Simulation summary

Within DFT-r2SCAN, cubic Fe₅Ta (F4̄3m) is found to have a reflectance (450 nm) of 50 %, a reflectance (550 nm) of 62 %, a reflectance (633 nm) of 61 % and a reflectance (650 nm) of 61 %.
Within DFT-r2SCAN, rhombohedral Al₈LaBa₃ (R3m) is found to have a reflectance (450 nm) of 59 %, a reflectance (550 nm) of 57 %, a reflectance (633 nm) of 60 % and a reflectance (650 nm) of 61 %.
Within DFT-r2SCAN, monoclinic BiCoHf₃ (P2₁/m) is found to have a reflectance (450 nm) of 47 %, a reflectance (550 nm) of 48 %, a reflectance (633 nm) of 50 % and a reflectance (650 nm) of 49 %.
NiRh3In4 (I4/mmm) was studied in DFT-r2SCAN, where its reflectance (450 nm) equals 42 %, its reflectance (550 nm) equals 46 %, its reflectance (633 nm) equals 50 % and its reflectance (650 nm) equals 51 %.
monoclinic Ga₃NiSc₂ (Cm) was studied in DFT-r2SCAN, where its reflectance (450 nm) equals 49 %, its reflectance (550 nm) equals 46 %, its reflectance (633 nm) equals 49 % and its reflectance (650 nm) equals 50 %.
rhombohedral CuPd₂Sc₄ (R3̄m) was studied in DFT-r2SCAN, where its reflectance (450 nm) equals 26 %, its reflectance (550 nm) equals 44 %, its reflectance (633 nm) equals 53 % and its reflectance (650 nm) equals 53 %.
Within DFT-r2SCAN, La2RuCu (Fm-3m) is found to have a reflectance (450 nm) of 48 %, a reflectance (550 nm) of 57 %, a reflectance (633 nm) of 57 % and a reflectance (650 nm) of 57 %.
orthorhombic InRhZr (Pnma) was studied in DFT-r2SCAN, where its reflectance (450 nm) equals 51 %, its reflectance (550 nm) equals 53 %, its reflectance (633 nm) equals 53 % and its reflectance (650 nm) equals 54 %.
Within DFT-r2SCAN, tetragonal Al₄Au₄Mg₅ (I4/m) is found to have a reflectance (450 nm) of 75 %, a reflectance (550 nm) of 76 %, a reflectance (633 nm) of 77 % and a reflectance (650 nm) of 76 %.
monoclinic Sc₃PTe₂ (C2/m) was studied in DFT-r2SCAN, where its reflectance (450 nm) equals 30 %, its reflectance (550 nm) equals 29 %, its reflectance (633 nm) equals 31 % and its reflectance (650 nm) equals 31 %.
monoclinic Pt₂Rh₃Ru₄ (C2/m) was studied in DFT-r2SCAN, where its reflectance (450 nm) equals 77 %, its reflectance (550 nm) equals 79 %, its reflectance (633 nm) equals 80 % and its reflectance (650 nm) equals 80 %.
tetragonal MgYLa₂N (P4/mmm) was studied in r2SCAN+rVV10, where its reflectance (450 nm) equals 50 %, its reflectance (550 nm) equals 56 %, its reflectance (633 nm) equals 55 % and its reflectance (650 nm) equals 55 %.
Within DFT-r2SCAN, rhombohedral Pt₃Ca (R3̄m) is found to have a reflectance (450 nm) of 56 %, a reflectance (550 nm) of 64 %, a reflectance (633 nm) of 64 % and a reflectance (650 nm) of 65 %.
Within DFT-r2SCAN, orthorhombic AgPt₂Sr₂ (Immm) is found to have a reflectance (450 nm) of 41 %, a reflectance (550 nm) of 45 %, a reflectance (633 nm) of 43 % and a reflectance (650 nm) of 43 %.
tetragonal RuCaSi (P4/nmm) was studied in DFT-r2SCAN, where its reflectance (450 nm) equals 35 %, its reflectance (550 nm) equals 44 %, its reflectance (633 nm) equals 39 % and its reflectance (650 nm) equals 40 %.
Within DFT-r2SCAN, rhombohedral Mo₂W₃Nb₂ (R3̄m) is found to have a reflectance (450 nm) of 55 %, a reflectance (550 nm) of 57 %, a reflectance (633 nm) of 60 % and a reflectance (650 nm) of 61 %.
Within DFT-r2SCAN, RhIr2Si2 (P-3m1) is found to have a reflectance (450 nm) of 46 %, a reflectance (550 nm) of 49 %, a reflectance (633 nm) of 48 % and a reflectance (650 nm) of 48 %.
LaRuSi3 (I4mm) was studied in DFT-r2SCAN, where its reflectance (450 nm) equals 50 %, its reflectance (550 nm) equals 54 %, its reflectance (633 nm) equals 57 % and its reflectance (650 nm) equals 57 %.
orthorhombic ZnIrNi₂ (Pmm2) was studied in DFT-r2SCAN, where its reflectance (450 nm) equals 60 %, its reflectance (550 nm) equals 63 %, its reflectance (633 nm) equals 66 % and its reflectance (650 nm) equals 66 %.
tetragonal CoSc₂La (P4/mmm) was studied in DFT-r2SCAN, where its reflectance (450 nm) equals 57 %, its reflectance (550 nm) equals 57 %, its reflectance (633 nm) equals 57 % and its reflectance (650 nm) equals 58 %.
Ti2VB2 (Immm) was studied in DFT-r2SCAN, where its reflectance (450 nm) equals 47 %, its reflectance (550 nm) equals 51 %, its reflectance (633 nm) equals 51 % and its reflectance (650 nm) equals 51 %.
monoclinic InY₆Se₅ (C2/m) was studied in r2SCAN+rVV10, where its reflectance (450 nm) equals 36 %, its reflectance (550 nm) equals 39 %, its reflectance (633 nm) equals 41 % and its reflectance (650 nm) equals 41 %.
Within DFT-r2SCAN, hexagonal InAu₂Y (P6₃/mmc) is found to have a reflectance (450 nm) of 45 %, a reflectance (550 nm) of 47 %, a reflectance (633 nm) of 45 % and a reflectance (650 nm) of 44 %.
Within DFT-r2SCAN, cubic PtMgLiGe (F4̄3m) is found to have a reflectance (450 nm) of 33 %, a reflectance (550 nm) of 12 %, a reflectance (633 nm) of 51 % and a reflectance (650 nm) of 59 %.